Calculated properties

1. Al$_{0.125}$Ga$_{0.875}$As$_{0.5}$P$_{0.5}$/GaP heterostructure, pseudomorphic on GaP(110): HSE06 + spin-orbit coupling conduction band step from Al$_{0.125}$Ga$_{0.875}$As$_{0.5}$P$_{0.5}$ to GaP 0.187 eV, valence band step from GaP to Al$_{0.125}$Ga$_{0.875}$As$_{0.5}$P$_{0.5}$ 0.349 eV, calculated band gap E$_{g}$ of Al$_{0.125}$Ga$_{0.875}$As$_{0.5}$P$_{0.5}$ 1.683 eV, calculated band gap E$_{g}$ of GaP 2.218 eV
2. AlGaAs (18.75% Al)/GaAsP (31.25% P) heterostructure, pseudomorphic on GaAs$_{0.875}$P$_{0.125}$(001): HSE06 + spin-orbit coupling conduction band step from Al$_{0.1875}$Ga$_{0.8125}$As to GaAs$_{0.6875}$P$_{0.3125}$ 0.040 eV, valence band step from GaAs$_{0.6875}$P$_{0.3125}$ to Al$_{0.1875}$Ga$_{0.8125}$As 0.021 eV, calculated band gap E$_{g}$ of Al$_{0.1875}$Ga$_{0.8125}$As 1.562 eV, calculated band gap E$_{g}$ of GaAs$_{0.6875}$P$_{0.3125}$ 1.622 eV
3. InGaAs (68.75% In)/In$_{0.375}$Al$_{0.625}$As$_{0.8125}$Sb$_{0.1875}$ heterostructure, pseudomorphic on In$_{0.5}$Al$_{0.5}$As(001): HSE06 + spin-orbit coupling conduction band step from In$_{0.6875}$Ga$_{0.3125}$As to In$_{0.375}$Al$_{0.625}$As$_{0.8125}$Sb$_{0.1875}$ 0.805 eV, valence band step from In$_{0.375}$Al$_{0.625}$As$_{0.8125}$Sb$_{0.1875}$ to In$_{0.6875}$Ga$_{0.3125}$As 0.121 eV, calculated band gap E$_{g}$ of In$_{0.6875}$Ga$_{0.3125}$As 0.479 eV, calculated band gap E$_{g}$ of In$_{0.375}$Al$_{0.625}$As$_{0.8125}$Sb$_{0.1875}$ 1.41 eV
4. SrSn$_{0.5}$Ge$_{0.5}$O$_{3}$/Ba$_{0.5}$Ca$_{0.5}$TiO$_{3}$ heterostructure, pseudomorphic on SrTiO$_{3}$(001): a dielectric-dependent hybrid + spin-orbit coupling (remark: this method failed a lab check: barrier for electrons) conduction band step from SrSn$_{0.5}$Ge$_{0.5}$O$_{3}$ to Ba$_{0.5}$Ca$_{0.5}$TiO$_{3}$ 0.331 eV
5. InGaN (6.25% In)/AlGaN (12.5% Al) heterostructure, pseudomorphic on GaN(10$\bar{1}$0): HSE06 + spin-orbit coupling conduction band step from In$_{0.0625}$Ga$_{0.9375}$N to Al$_{0.125}$Ga$_{0.875}$N 0.281 eV, calculated band gap E$_{g}$ of In$_{0.0625}$Ga$_{0.9375}$N 2.991 eV, calculated band gap E$_{g}$ of Al$_{0.125}$Ga$_{0.875}$N 3.418 eV
6. Al0.125Ga0.875Sb/Al0.6875Ga0.3125Sb on GaSb(001): HSE06 + spin-orbit coupling conduction band step from Al$_{0.125}$Ga$_{0.875}$Sb to Al$_{0.6875}$Ga$_{0.3125}$Sb 0.373 eV, valence band step from Al$_{0.6875}$Ga$_{0.3125}$Sb to Al$_{0.125}$Ga$_{0.875}$Sb 0.246 eV, calculated band gap E$_{g}$ of Al$_{0.125}$Ga$_{0.875}$Sb 0.716 eV, calculated band gap E$_{g}$ of Al$_{0.6875}$Ga$_{0.3125}$Sb 1.335 eV
7. SiGe (28.125% Ge)/Ge heterostructure, pseudomorphic on Si$_{0.25}$Ge$_{0.75}$(001): HSE06 + spin-orbit coupling conduction band step from Si$_{0.71875}$Ge$_{0.28125}$ to Ge 0.498 eV, valence band step from Ge to Si$_{0.71875}$Ge$_{0.28125}$ -0.520 eV, calculated band gap E$_{g}$ of Si$_{0.71875}$Ge$_{0.28125}$ 0.725 eV, calculated band gap E$_{g}$ of Ge 0.704 eV
8. HgZnTe (43.75% Hg)/Hg$_{0.375}$Cd$_{0.625}$Se$_{0.625}$Te$_{0.375}$ heterostructure, pseudomorphic on CdTe(110): HSE06 + spin-orbit coupling conduction band step from Hg$_{0.4375}$Zn$_{0.5625}$Te to Hg$_{0.375}$Cd$_{0.625}$Se$_{0.625}$Te$_{0.375}$ -0.530 eV, valence band step from Hg$_{0.375}$Cd$_{0.625}$Se$_{0.625}$Te$_{0.375}$ to Hg$_{0.4375}$Zn$_{0.5625}$Te 0.302 eV, calculated band gap E$_{g}$ of Hg$_{0.4375}$Zn$_{0.5625}$Te 0.485 eV, calculated band gap E$_{g}$ of Hg$_{0.375}$Cd$_{0.625}$Se$_{0.625}$Te$_{0.375}$ 0.258 eV
9. InGaAs (93.75% In)/AlGaSb (37.5% Al) heterostructure, pseudomorphic on Al$_{0.8125}$Ga$_{0.1875}$Sb(001): HSE06 + spin-orbit coupling conduction band step from In$_{0.9375}$Ga$_{0.0625}$As to Al$_{0.375}$Ga$_{0.625}$Sb 1.182 eV, valence band step from Al$_{0.375}$Ga$_{0.625}$Sb to In$_{0.9375}$Ga$_{0.0625}$As -0.348 eV, calculated band gap E$_{g}$ of In$_{0.9375}$Ga$_{0.0625}$As 0.165 eV, calculated band gap E$_{g}$ of Al$_{0.375}$Ga$_{0.625}$Sb 0.999 eV
10. Al$_{0.9375}$Ga$_{0.0625}$As$_{0.75}$Sb$_{0.25}$/InGaAs (87.5% In) heterostructure, pseudomorphic on InP(001): HSE06 + spin-orbit coupling conduction band step from Al$_{0.9375}$Ga$_{0.0625}$As$_{0.75}$Sb$_{0.25}$ to In$_{0.875}$Ga$_{0.125}$As -0.889 eV, valence band step from In$_{0.875}$Ga$_{0.125}$As to Al$_{0.9375}$Ga$_{0.0625}$As$_{0.75}$Sb$_{0.25}$ -0.247 eV, calculated band gap E$_{g}$ of Al$_{0.9375}$Ga$_{0.0625}$As$_{0.75}$Sb$_{0.25}$ 1.506 eV, calculated band gap E$_{g}$ of In$_{0.875}$Ga$_{0.125}$As 0.369 eV
11. InSb/InGaSb (50% In) heterostructure, pseudomorphic on In$_{0.5}$Ga$_{0.5}$Sb(001): HSE06 + spin-orbit coupling conduction band step from InSb to In$_{0.5}$Ga$_{0.5}$Sb -0.0159 eV, valence band step from In$_{0.5}$Ga$_{0.5}$Sb to InSb 0.140 eV, calculated band gap E$_{g}$ of InSb 0.117 eV, calculated band gap E$_{g}$ of In$_{0.5}$Ga$_{0.5}$Sb 0.241 eV
12. AgTa$_{0.5}$Nb$_{0.5}$O$_{3}$/PbTiO$_{3}$ heterostructure, pseudomorphic on PrScO$_{3}$(001): a dielectric-dependent hybrid + spin-orbit coupling (remark: this method failed a lab check: barrier for electrons) conduction band step from AgTa$_{0.5}$Nb$_{0.5}$O$_{3}$ to PbTiO$_{3}$ 0.109 eV
13. In0.375Ga0.625As0.875Sb0.125/Al0.75Ga0.25As0.4375Sb0.5625 on InP(001): HSE06 + spin-orbit coupling conduction band step from In$_{0.375}$Ga$_{0.625}$As$_{0.875}$Sb$_{0.125}$ to Al$_{0.75}$Ga$_{0.25}$As$_{0.4375}$Sb$_{0.5625}$ 0.942 eV, valence band step from Al$_{0.75}$Ga$_{0.25}$As$_{0.4375}$Sb$_{0.5625}$ to In$_{0.375}$Ga$_{0.625}$As$_{0.875}$Sb$_{0.125}$ 0.0416 eV, calculated band gap E$_{g}$ of In$_{0.375}$Ga$_{0.625}$As$_{0.875}$Sb$_{0.125}$ 0.502 eV, calculated band gap E$_{g}$ of Al$_{0.75}$Ga$_{0.25}$As$_{0.4375}$Sb$_{0.5625}$ 1.49 eV
14. InAs/InAlAs (37.5% In) heterostructure, pseudomorphic on In$_{0.77}$Ga$_{0.23}$As(001): HSE06 + spin-orbit coupling conduction band step from InAs to In$_{0.375}$Al$_{0.625}$As 0.820 eV, valence band step from In$_{0.375}$Al$_{0.625}$As to InAs 0.264 eV, calculated band gap E$_{g}$ of InAs 0.315 eV, calculated band gap E$_{g}$ of In$_{0.375}$Al$_{0.625}$As 1.40 eV
15. β-(In0.125Ga0.875)2O3/β-(In0.25Ga0.75)2O3 heterostructure, pseudomorphic on β-(In0.125Ga0.875)2O3(001): a dielectric-dependent hybrid + spin-orbit coupling conduction band step from β-(In0.125Ga0.875)2O3 to β-(In0.25Ga0.75)2O3 -0.127 eV, calculated band gap E$_{g}$ of β-(In0.125Ga0.875)2O3 4.74 eV, calculated band gap E$_{g}$ of β-(In0.25Ga0.75)2O3 4.56 eV
16. Ge/Si heterostructure, pseudomorphic on Si$_{0.59375}$Ge$_{0.40625}$(001): HSE06 + spin-orbit coupling conduction band step from Ge to Si -0.647 eV, valence band step from Si to Ge 0.836 eV, calculated band gap E$_{g}$ of Ge 0.664 eV, calculated band gap E$_{g}$ of Si 0.854 eV; vs experimental value: the interface of Ge with Si: valence band offset = 0.22 eV (in size, Si grown on Ge, approximate, not strain-free); the interface of Si with Ge: conduction band offset = 0.05 eV (in size, (001) face, Ge deposited by CVD on (001) Si, probably not pseudomorphic, reverse-bias capacitance)